{"compound": "NaInTa(PO₄)₃", "space_group": "R3c", "method": "r2SCAN", "absolute value of eQV_zz/h at the indium nucleus [MHz]": 50.3, "max. NQR freq. (In) [MHz]": 8.38, "V_zz(Ta) [×10²¹ V/m²]": -7.20, "EFG asymmetry parameter η at the Ta site": 0.00, "absolute value of eQV_zz/h at the tantalum nucleus [MHz]": 552, "max. NQR freq. (Ta) [MHz]": 118}
{"compound": "AlTiTaO₆ (aluminum titanium tantalum oxide)", "space_group": "P3̄1c", "method": "r2SCAN", "ab-plane effective electron mass [m₀]": 1.2, "m_e*[001] [m₀]": 1.3}
{"compound": "La₃Ge₃Br₂", "space_group": "C2/m", "method": "r²SCAN+rVV10", "partial DOS of La 5d states at E_F per eV and La atom": 0.45, "partial DOS of La 4f states at E_F per eV and La atom": 0.072, "partial DOS of Ge 4s states at E_F per eV and Ge atom": 0.009, "partial DOS of Ge 4p states at E_F per eV and Ge atom": 0.13, "partial DOS of Br 4p states at E_F per eV and Br atom": 0.021}
{"compound": "La₂PdPt₄Sn₃ intermetallic", "space_group": "P4̄m2", "method": "r2SCAN", "reflectance trough wavelength [nm]": 400, "reflectance at the dip [%]": 35}
{"compound": "Th₃As₄ (thorium arsenide)", "space_group": "R3̄m", "method": "PET-OMat-S (machine-learned potential)", "second-order elastic constant C44 [GPa]": 39.55, "VRH Poisson's ratio": 0.406, "speed of sound (longitudinal, polycrystalline) [km s⁻¹]": 3.170, "shear sound speed (polycrystalline) [km s⁻¹]": 1.258, "Debye temperature from elastic constants [K]": 141.0}
{"compound": "V₂FeRuSb₂ (vanadium iron ruthenium antimonide)", "space_group": "Pm", "method": "r2SCAN", "bulk modulus K [GPa]": 117}
{"compound": "ZnGeAsP", "space_group": "I212121", "method": "r2SCAN", "vibrational free energy F_vib at T = 50 K [meV/atom]": 39, "vibrational free energy F_vib at T = 100 K [meV/atom]": 35, "vibrational free energy F_vib at T = 200 K [meV/atom]": 20, "vibrational free energy F_vib at T = 298 K [meV/atom]": -6, "vibrational free energy F_vib at T = 600 K [meV/atom]": -127, "vibrational free energy F_vib at T = 1000 K [meV/atom]": -346}
{"compound": "CdSiO₃", "space_group": "C2/c", "method": "r²SCAN shifted to the HSE06 gap", "long-wavelength refractive index": 1.75, "electronic contribution to the dielectric constant": 3.06, "index of refraction at 589 nm": 1.77, "long-wavelength birefringence": 0.052, "birefringence (λ = 589 nm)": 0.056, "Abbe's number": 53, "experimental value": "CdSiO3 (orthorhombic): refractive index 1.739 (at 589 nm, single value)"}
{"compound": "CsRbLiRhBr₆", "space_group": "P3m1", "method": "HSE06", "maximum phonon frequency at Γ (simulation cell) [cm-1]": 278.0, "mixing energy relative to Rb₂LiRhBr₆ and Cs₂LiRhBr₆ in the P3̄m1 structure [meV/atom]": 0.773}
{"compound": "CaHfO (calcium hafnium oxide)", "space_group": "Pmmn", "method": "r2SCAN", "magnetic moment per atom [μ_B/atom]": 0.00}
{"compound": "BaAgAuSe₂ (barium silver gold selenide)", "space_group": "Cmme", "system": "free carriers (electrons)", "method": "HSE06 + SOC", "thermoelectric power at 600 K and a carrier density of 1e+18 cm⁻³ [μV K⁻¹]": -594, "thermoelectric power at 600 K and a carrier density of 1e+19 cm⁻³ [μV K⁻¹]": -398, "thermoelectric power at 600 K and a carrier density of 1e+20 cm⁻³ [μV K⁻¹]": -213, "thermoelectric power at 600 K and a carrier density of 1e+21 cm⁻³ [μV K⁻¹]": -84}
{"compound": "CrCuTe4", "space_group": "P2/m", "system": "+3% biaxial strain in the (100) plane", "method": "r2SCAN", "remark": "without LO-TO splitting", "highest phonon wavenumber at q = 0 (without LO–TO splitting) [cm-1]": 221}
{"compound": "C (110) [Fd3̄m] on top of ZnAl₂S₄ (110) [Fd3̄m], coincidence cell 2", "method": "r²SCAN+rVV10", "minimum atom–atom distance between film and substrate [Å]": 1.82}
{"compound": "Sc₃Pt₄Ge₄ (scandium platinum germanide)", "space_group": "Immm", "method": "r2SCAN", "distance between the nearest platinum and germanium atoms [Å]": 2.44, "distance between the nearest scandium and germanium atoms [Å]": 2.90}
{"compound": "Gd2IrO6", "space_group": "P212121", "method": "r2SCAN", "shear modulus of elasticity [GPa]": 59, "modulus of elasticity [GPa]": 155}
{"compound": "BaAlSbSe₄", "space_group": "P2₁/m", "system": "121Sb nuclear gamma resonance (NGR) spectrum", "method": "r²SCAN+rVV10", "Sb isomer shift relative to InSb [mm/s]": -5.91, "signed quadrupole coupling constant (QCC) of Sb [mm/s]": 7.20, "V_zz(Sb) [×10²¹ V/m²]": -16.4, "EFG asymmetry parameter η at the Sb site": 0.48}
{"compound": "BaAg3", "space_group": "R-3m", "method": "r2SCAN", "bandwidth of hyperbolic dispersion [eV]": 0.00, "⟨ε_2^inter⟩ (800–2500 nm)": 34}
{"compound": "BiAlPAs", "space_group": "P4̄m2", "system": "at the lattice parameters of TlAlPAs", "method": "PBEsol", "lowest optical-branch frequency at the BZ center (negative for an imaginary mode) [cm-1]": -85.47}
{"compound": "KHSe", "space_group": "Cc", "method": "HSE06+BSE", "E_B of the lowest-lying direct exciton [eV]": 1.428, "E_opt (first bright exciton) [eV]": 2.282}
{"compound": "LaZn3Al", "space_group": "I4mm", "method": "r2SCAN", "V/N [Å3/atom]": 19.7}
{"compound": "AgBiO₂ (silver bismuth oxide)", "space_group": "C2/m", "method": "r2SCAN", "Bader partial charge averaged over Ag sites [e]": 0.51, "Bader partial charge averaged over Bi sites [e]": 1.89, "Bader partial charge averaged over O sites [e]": -1.20}
{"compound": "ordered Hg₀.₄Cd₀.₆S₀.₈Se₀.₂", "space_group": "R3m", "method": "r2SCAN", "lowest optical-branch frequency at the BZ center (negative for an imaginary mode) [cm-1]": 19.21}
{"compound": "Ti₂VO₃(PO₄)", "space_group": "P1", "method": "r²SCAN+U", "Néel temperature [K]": 26, "T_MF [K]": 47, "θ_CW [K]": 13, "spin wave (SW) bandwidth W_SW [meV]": 29, "maximum magnon velocity [km s⁻¹]": 2.5, "slowest magnon speed [km s⁻¹]": 0.93}
{"compound": "TlNO₃", "space_group": "R3m", "method": "HSE12s", "calculated band-gap energy [eV]": 5.10}